tetragonal Ga2CuLiSe4 [I-42m], -0.5% uniaxial strain parallel to [100] | PET-OMAD-S (machine-learned potential) (remark: without LO-TO splitting) | top optical phonon 386 cm-1
Fm-3m HfN(100) on Fm-3m SrO(100) | r2SCAN+rVV10 (remark: this method failed a lab check: work of separation) | work of separation 0.700 J/m²
cubic calcium magnesium oxide [Fd-3m] | r²SCAN | energy of formation -3.00 eV/atom
tetragonal B2NP [P-4m2], (001)-plane biaxial strain: +2.4%, cell clamped out of plane | LAK | computed band gap 1.20 eV
monoclinic CrRbIO6 [C2] | HSE | computed band gap 2.95 eV
Au3Ge [I4/mmm] | r²SCAN | computed band gap 0.00 eV
monoclinic SnMg4Se6 [Cc], selenium on the tin site, in the growth regime where the defect forms most readily | r2SCAN+rVV10 with HSE06 band edges | formation energy with Fermi level in mid gap 1.36 eV
trigonal BiHgCsF6 [P312] | GGA-PBEsol | shear modulus (Hill average) 6.47 GPa | Young's modulus (Hill average) 17.59 GPa | elastic constant C11 41.60 GPa | elastic constant C12 30.43 GPa | elastic constant C13 14.52 GPa
AgNb2B6 [P6/mmm], on the lattice of MgNb2B6 | r²SCAN | mean distance to the nearest neighbour 1.976 Å | mean distance from the Ag site to its 12 nearest neighbours 2.456 Å
rhombohedral Ni8Zn7AgO16 [R-3m] | HSE (remark: the magnetic order is undecided) | largest atomic moment 1.71 μB | magnetisation 0.11 T | lead of parallel spins over the best other order -3 meV per magnetic atom
tetragonal Co4Mn3Cr [I4/mmm] | r2SCAN with spin–orbit coupling | spin magnetisation 1.58 T
tetragonal InAu2Sr3 [P4/mmm] | r²SCAN | computed band gap 0.00 eV
triclinic NpPbLi2Cl8 [P-1] | r2SCAN+U | sizes of spin moments (with spin-orbit coupling, Np) 2.72 μB | net spin moment (with spin-orbit coupling) 2.87 μB per formula unit
TiFe6Si5 [Immm] | r²SCAN (remark: metallic, and in good metals electrons carry most of the heat) | bulk over shear modulus 1.59 | longitudinal sound speed 8.46 km/s | transverse sound speed 4.95 km/s | mean sound speed 5.49 km/s | Debye temperature 746 K | minimum lattice thermal conductivity 2.1 W/(m K)
Pb3ZrTi2O9 [Pmm2], N on O's site, site 1c at 0.5 0 0.65, in the growth that favours it most | r2SCAN with HSE06 band edges | formation energy with Fermi level at valence band top (charge +3) 1.42 eV | formation energy with Fermi level at valence band top (charge +2) 1.69 eV | formation energy with Fermi level at valence band top (charge 0) 3.54 eV | formation energy with Fermi level at valence band top (charge -1) 4.23 eV
tetragonal BeAg2SiTe4 [I-4] | r2SCAN with spin–orbit coupling | undoped conductivity over relaxation time (a, 600 K) 8.7e-05 ×10¹⁸ per Ω m s | undoped conductivity over relaxation time (a, 900 K) 0.0064 ×10¹⁸ per Ω m s | undoped conductivity over relaxation time (c, 600 K) 8.2e-05 ×10¹⁸ per Ω m s | undoped conductivity over relaxation time (c, 900 K) 0.0055 ×10¹⁸ per Ω m s